First-principles data

monoclinic Sn₂Ge₂S₃Se₅ [Pm, #6], 2D sheet, number of layers: 1
functional: HSEsol
remark: doubtful
surface electron affinity: 5.54 eV

hexagonal Hf₆WSb₂ [P6̄2m, #189]
functional: r²SCAN
formation energy: -0.32 eV/atom